K2YBiS4 (space group P2/m) by PBEsol => volume of the conventional unit cell 206.6 Å³, number of atoms in the cell 8, volume per atom 25.82 Å³
Ag6CuF8 (space group C2/m) by r2SCAN => volume of the unit cell 425.7 Å³, number of atoms in the cell 30
NiPSe (space group P3m1) by rVV10 => unit cell volume 51.95 Å³, number of atoms in the cell 3, volume per atom 17.32 Å³
In2Se3S2 (space group Cm) by r2SCAN+D3(BJ) => unit-cell volume 361.9 Å³, number of atoms in the cell 14, volume per atom 25.85 Å³